| compound | symmetry | functional | spectral weight on magnetic ions normalised to the total at the poorer edge of the DMFT energy gap, assigned 0 if there is no gap or a broad band sets it [%] |
|---|---|---|---|
| Pd$_{6}$FeMn | #123 | PBEsol+DMFT at 600 K with a fixed double counting | 0.00 |